First-principles data

When tetragonal GaInP2 [P-42c, tetragonal] is calculated with r2SCAN, the total spin moment is 0.00 μB per formula unit.
When cubic TcH [Fm-3m, cubic] is calculated with r2SCAN, the total spin moment is 0.00 μB per formula unit.